tetragonal Al1 Cd3 Pt4 (space group I4/mmm, no. 139) was studied in r2SCAN meta-GGA, where its cell volume V equals 261.7 Å³, its number of atoms in the cell equals 16 and its volume per atom equals 16.36 Å³. rhombohedral B1 Cl1 N2 Sr2 (space group R-3m, no. 166) was studied in DFT (PBE), where its cell volume V (hexagonal axes) equals 380.0 Å³ and its number of formula units Z equals 3. Within r2SCAN meta-GGA, monoclinic Cu1 La2 Ru2 (space group C2/c, no. 15) is found to have a cell volume V (20 atoms) of 424.2 Å³. Within r2SCAN meta-GGA, trigonal barium zincate (BaZnO2) (space group P3121, no. 152) is found to have a cell volume V of 201.8 Å³ and a number of formula units Z of 3. rhombohedral Co3 Ga1 Sc2 (space group R-3m, no. 166) was studied in r2SCAN+SOC, where its cell volume V (hexagonal axes, Z = 3) equals 249.3 Å³. Within PET-OMat-S (machine-learned potential), orthorhombic Co3 Ir2 Rh1 (space group Pmm2, no. 25) is found to have a cell volume V (6 atoms) of 76.31 Å³. Within PET-OMAD-S (machine-learned potential), hexagonal As1 Cd3 P1 (space group P-6m2, no. 187) is found to have a cell volume V (5 atoms) of 125.0 Å³. Within r2SCAN meta-GGA, tetragonal Ba1 Be1 O4 Zn2 (space group I-42m, no. 121) is found to have a cell volume V of 194.2 Å³ and a number of atoms in the cell of 16. Within CHGNet 0.3.0 (machine-learned potential), tetragonal Ge5 Sn1 (space group I-4m2, no. 119) (remark: doubtful: it relaxed to a cell whose proportions differ from the given one's by over 8%) is found to have a cell volume V (12 atoms) of 310.7 Å³. Within HSE06 hybrid DFT, trigonal Al1 In3 P2 Sb2 (space group P3m1, no. 156) is found to have a cell volume V of 230.0 Å³, a number of atoms in the cell of 8 and a volume per atom of 28.76 Å³. Within r2SCAN meta-GGA, tetragonal Lu1 P1 Pt5 (space group P4/mmm, no. 123) is found to have a cell volume V (7 atoms) of 112.6 Å³. wurtzite SiGe (space group P63mc, no. 186) was studied in DFT (PBE), where its cell volume V equals 88.41 Å³ and its number of formula units Z equals 2. triclinic O7 Ti2 V2 (space group P-1, no. 2) was studied in MACE-MPA-0 (machine-learned potential), where its cell volume V equals 138.8 Å³ and its number of atoms in the cell equals 11. trigonal Al3 Ga3 P4 Sb2 (space group P3m1, no. 156) was studied in DFT (PBEsol), where its cell volume V (12 atoms) equals 276.5 Å³ and its volume per atom equals 23.04 Å³. Within DFT (PBEsol), YFe24Ni23 (space group Fmmm) is found to have a cell volume V (Z = 4) of 2124 Å³. tetragonal Ba1 La2 Mg3 (space group P4/mmm, no. 123) was studied in r2SCAN meta-GGA, where its cell volume V (6 atoms) equals 207.7 Å³.